{"compound": "Li2(UO2)3(P2O7)2", "space_group": "P-1", "method": "DFT-r2SCAN", "2p orbital population per O atom (occupied states)": 4.8, "barycentre of the filled part of the O 2p band referenced to the valence band edge Ev [eV]": -2.54}